Sc₂TaVO₈ (I4̄) by r2SCAN+D3(BJ) => unit-cell volume (24 atoms) 253.9 Å³